crystal  symmetry  case  measured  functional  remark  result
MgPb4S5  R-3m  -  -  SCAN+rVV10  doubtful: it includes the strain energy of another functional's geometry  formation energy from the elements -0.80 eV per atom
Mn2Si2O7  Cmcm  -  -  r²SCAN+U  -  paramagnetic Curie–Weiss temperature 57 K
tetragonal CsPb2Cl5  -  electron transport  -  HSE06 + SOC  -  maximum PF/τ at room temperature with a Seebeck coefficient of at least 100 μV/K in magnitude 6.6 ×10¹⁰ W/(m K² s)
SrCaMgSbP  Cmc21  -  -  r²SCAN+rVV10  -  elastic stiffness constant C44 20.7 GPa; elastic stiffness constant C55 37.2 GPa; elastic stiffness constant C66 39.1 GPa
ordered RbCl0.25Br0.75  Pm-3m  -  -  r²SCAN  -  formation energy from the elements -2.11 eV per atom
HfMoFe  Imma  -  -  r²SCAN  -  shortest Fe–Fe bond length 2.56 angstrom; shortest Mo–Mo bond length 2.58 angstrom; Hf–Mo nearest-neighbor distance 3.01 angstrom
Gd(SeO3)Cl  Pnma  temp. 300 K  -  r²SCAN  -  a-axis lattice thermal conductivity 0.93 W/m-K; b-direction phonon thermal conductivity k_ph 2.9 W/m-K; phonon thermal conductivity parallel to c 1.6 W/m-K
SrPtZn(101) surface  Pnma  -  -  LDA  -  E_vac − E_F 2.70 eV
1T-palladium diselenide  -  -  -  mBEEF  -  electronic density of states near the Fermi level (within about 0.4 eV) 0.351 states/eV per atom
Ag2CuGaF6  C2/m  -  -  r²SCAN  -  lowest q = 0 optical phonon frequency ν_opt (minus sign if imaginary) 24.44 cm⁻¹
Pb3GeO8  P2  -1.5% biaxial strain in the (001) plane  -  GGA-PBEsol  -  energy relative to the unstrained structure 4.189 meV atom⁻¹; half-trace of the in-plane stress tensor (compression negative) -3.380 GPa
Hg2SiSe4  I-42m  -  -  MACE-MPA-0 (machine-learned potential)  -  formation energy from the elements -0.31 eV per atom
Mg2YSi2  P4/mmm  -  -  HSEsol  -  lowest q = 0 optical phonon frequency ν_opt (minus sign if imaginary) 150.9 cm⁻¹
Pm5Re2O12  C2/m  -  -  HSE  4f levels left out  theoretical VBM–CBM gap 1.17 eV
Y6MgZn5  Immm  -  -  r²SCAN  -  formation energy from the elements -0.33 eV per atom
GaAl3As4  I-42m  (102) surface  -  r²SCAN  on (102), next to Al and As  r2SCAN H2* dissociation barrier 0.80 eV; r2SCAN E_act for surface dissociation of H2 (gas-phase initial state) 0.744 eV; dissociative chemisorption energy of H2 with fragments on neighbouring sites at the r²SCAN level -0.19 eV; H2 dissociation TS energy (r2SCAN) 0.74 eV
2H-SiC  P63mc  interstitial C  -  HSE  -  zero-phonon line for electron capture in charge state +1 1.73 eV; reorganization energy for electron capture by the q = +1 defect 0.50 eV; average phonon energy ⟨ħω⟩ for electron trapping at a defect of charge +1 112 meV; Huang–Rhys factor S (lower bound, electron capture, q = +1) 4.4; classical ΔE_b for nonradiative electron capture at charge +1 0.76 eV; free-to-bound emission peak (radiative electron capture, initial q = +1) 1.23 eV
Bi2ZnPdO6  R3  -  -  r²SCAN  -  Froehlich coupling parameter of the electron polaron 1.39; polaron binding energy E_pol (electron) 59 meV; electron polaron mass 0.86 m0; hole Fröhlich coupling constant 2.44; hole polaron binding energy 105 meV; m* (hole polaron) 3.2 m0
Sr2YAlTe5  Cmc21  -  -  r²SCAN+rVV10  -  hull distance 9 meV atom⁻¹; cohesive energy (E_coh) 4.25 eV per atom; density 5.18 g/cm^3; heat of formation with spin-orbit effects included -1.519 eV per atom
NASICON-type NaHf2(AsO4)3  -  -  -  HSE  -  theoretical VBM–CBM gap 6.20 eV
Pd8Sb2As  C2/m  -  -  r²SCAN  metallic, and in good metals electrons carry most of the heat  bulk-to-shear modulus ratio 5.39; speed of sound (longitudinal) 4.14 km s⁻¹; sound velocity v_T (shear mode) 1.60 km s⁻¹; Debye sound velocity v_D 1.81 km s⁻¹; Debye characteristic temperature 212 K; minimum lattice contribution to the thermal conductivity 0.63 W/m-K
eta2-CuAl  C2/m  -  -  r²SCAN  -  volumetric strain ΔV/V_0 due to filling with Li 13.8 %; average Li intercalation voltage -0.02 V; average binding energy per Li atom in the voids -0.02 eV; decomposition energy after filling with lithium (negative if stable) 56 meV atom⁻¹; magnitude of the volume change per added Li atom 9.46 Å3
Ir2NbAl  P4/mmm  -  -  r²SCAN  -  elastic stiffness constant C11 478 GPa; elastic stiffness constant C12 134 GPa; elastic stiffness constant C13 187 GPa; elastic stiffness constant C33 422 GPa; elastic stiffness constant C44 160 GPa; elastic stiffness constant C66 112 GPa
TaAlGe  F222  -  -  r²SCAN  -  average volume of tantalum atoms by Bader partitioning 18.3 Å3; average volume of aluminum atoms by Bader partitioning 10.9 Å3; average volume of germanium atoms by Bader partitioning 19.1 Å3
MoNi2Si3  Pmc21  V substituting for Mo, 1 in 4  -  GGA-PBEsol  -  substitutional energy 0.13 eV
spinel cadmium selenochromite  Fd-3m  -  -  BEEF-vdW  -  shear modulus (isotropic average) 23.6 GPa; tensile modulus (isotropic) 62.7 GPa; isotropic Poisson's ratio 0.327; elastic modulus C11 81.2 GPa; elastic modulus C12 50.1 GPa; elastic modulus C13 50.1 GPa
bulk 2H-molybdenum(IV) sulfide  -  interstitial iron (Fe_{i}) diffusion, q=+1, unpaired electrons: 3  -  HSE  this method missed its lab check  E_m in the (0 0 1) plane 0.37 eV
BaLaGaO4  P212121  -  -  r²SCAN  -  constant-volume specific heat capacity at 298 K 0.355 kJ/(kg K)
Ba3GeS5  I4/mcm  -  Ba3GeS5 (orthorhombic, Pnma): band gap 3.0 eV (single crystal)  HSE  -  theoretical direct gap E_g^dir 2.74 eV; theoretical band gap including spin-orbit coupling 2.74 eV
TiV2Ga4  I4/mmm  -  -  HSE  -  mean atomic volume 14.6 Å³/atom
ordered Hf0.5Zr0.5O2  Pc  complex of a vacant oxygen site and a substitutional magnesium impurity at the hafnium site, alloy with ordered site occupancy  -  HSE  -  binding energy of the complex for Mg_{Hf}′′ + Va_{O}•• ⇌ (Mg_{Hf}–Va_{O})× (> 0 is attractive) 1.48 eV; binding energy of the complex for Mg_{Hf}′′ + Va_{O}• ⇌ (Mg_{Hf}–Va_{O})′ (> 0 is attractive) 0.78 eV; binding energy of the complex for Mg_{Hf}′′ + Va_{O}× ⇌ (Mg_{Hf}–Va_{O})′′ (> 0 is attractive) 0.10 eV; binding energy of the complex for Mg_{Hf}′′ + Va_{O}′′ ⇌ (Mg_{Hf}–Va_{O})′′′′ (> 0 is attractive) -0.46 eV
Ag2HgSiSe2S2  C2  electron transport  -  r²SCAN + SOC  The undoped crystal's own electrons and holes change the coefficient by 10 μV/K or more up to 10¹⁸ per cm³ at 900 K, and the second set's often at heavier doping and lower temperature too. Those values hang on the gap, and on giving electrons and holes the same relaxation time. r2SCAN usually makes a gap too narrow. HSE06 gives these bands a gap of 1.25 eV  max. power factor/τ (T = 300 K) 2.7 ×10¹⁰ W/(m K² s); max. power factor/τ (T = 600 K) 11 ×10¹⁰ W/(m K² s); max. power factor/τ (T = 900 K) 22 ×10¹⁰ W/(m K² s)